Calculated properties

Sr$_{12}$Bi$_4$PN$_3$ (Im$\bar{3}$m, no. 229) by r²SCAN+rVV10 → average Bader charge of Sr 1.36 e, average Bader charge of Bi -2.04 e, average Bader charge of P -2.06 e, average Bader charge of N -2.05 e
Zr$_2$SnS$_5$Se (P3m1, no. 156) by r²SCAN+D3(BJ) → calculated bandgap 0.77 eV
InZn$_5$ (P4/mmm, no. 123) by BEEF-vdW → DOS within ~0.2 eV of E$_F$ 0.327 states/eV per atom
Na$_5$Ho$_4$Si$_4$O$_{16}$F (I$\bar{4}$, no. 82) by r2SCAN → formation energy per atom -3.22 eV atom⁻¹
celsian (BaAl$_2$Si$_2$O$_8$), (11$\bar{1}$)-oriented surface, terminated by AlSi over 2 O by r2SCAN → height of occupied surface states above the valence-band maximum (VBM) 1.36 eV, E$_{CBM}$ − E$_{SS}$ (lowest unoccupied surface state) 0.53 eV, isotropic part of the surface stress tensor (positive for tension) -0.3 N/m
ZnBe2Se3 (Cc), Be vacancy, site 4a at 0.0 0.25 0.5, in the growth that favours it most by r²SCAN with HSE06 band edges → charge-state +2 formation energy (E$_F$ at the VB maximum) 2.19 eV, charge-state -1 formation energy (E$_F$ at the VB maximum) 2.52 eV, charge-state -2 formation energy (E$_F$ at the VB maximum) 3.86 eV
LaRh$_2$GeN (Cmcm, no. 63) by r2SCAN → g(E$_F$) 0.71 per eV per atom
zinc-blende GaAs (F$\bar{4}$3m, no. 216), Be–As complex (Be$_{\mathrm{Ga}}$–As$_{\mathrm{Ga}}$) by r2SCAN → trap level E$_t$ − E$_v$ (+1/0) 0.45 eV, trap level E$_t$ − E$_v$ (0/-1) 0.84 eV
monazite-type BiPO$_4$, Pb substituting for Bi, growth conditions giving the lowest defect formation energy by r²SCAN with HSE06 band edges (remark: further charges may be stable) → charge-state -1 formation energy (E$_F$ at the VB maximum) 2.50 eV
CuZn(110) on BaO-ended BaZrO3(001) (cubic perovskite structure) by r²SCAN+rVV10 → interlayer distance at the interface 2.89 Å
RbPrS$_2$ (R$\bar{3}$m, no. 166), holes in the valence band by r²SCAN with spin–orbit coupling → 300 K Seebeck coefficient when doped to 1e+18 carriers per cubic centimeter 520 uV/K, 300 K Seebeck coefficient when doped to 1e+19 carriers per cubic centimeter 327 uV/K, 300 K Seebeck coefficient when doped to 1e+20 carriers per cubic centimeter 166 uV/K, 300 K Seebeck coefficient when doped to 1e+21 carriers per cubic centimeter 72 uV/K
C$_2$H$_6$O$_2$ (P2$_1$2$_1$2$_1$, no. 19), H vacancy, 4a site at (0.12, 0.12, 0.32) by DD-RSH-CAM → trap level E$_t$ − E$_v$ (+1/0) 5.35 eV, trap depth E$_c$ − E$_t$ (+1/0) 5.15 eV, trap level E$_t$ − E$_v$ (0/-1) 7.89 eV, trap depth E$_c$ − E$_t$ (0/-1) 2.60 eV
AgHg$_3$F$_7$ (C2/m, no. 12) by r2SCAN → calculated smallest direct gap including spin–orbit coupling (SOC) 0.24 eV
TiMnCoRh (F-43m) by r²SCAN with spin–orbit coupling → orbital moment of Ti for a-axis magnetisation -0.010 μB, orbital moment of Mn for a-axis magnetisation 0.008 μB, orbital moment of Co for a-axis magnetisation 0.041 μB, orbital moment of Rh for a-axis magnetisation 0.020 μB
Ti5VCo4 (P4/mmm) by r²SCAN with spin–orbit coupling → m$_{orb}$(V) for M ∥ c -0.020 μB, orbital moment of V for a-axis magnetisation -0.019 μB
ScRhAuZn (I$\bar{4}$m2, no. 119) by r2SCAN → bare plasma frequency ω$_{pl}$ 5.13 eV, rms electron group velocity at E$_F$ 7.14 ×10⁵ m/s, resistivity–mean free path product (ρλ) 13.6 ×10⁻¹⁶ Ω m², ħω_p,min 3.43 eV, plasma frequency along the direction where it is highest 7.44 eV, figure of merit ρλ along the optimal transport axis 6.50 ×10⁻¹⁶ Ω m²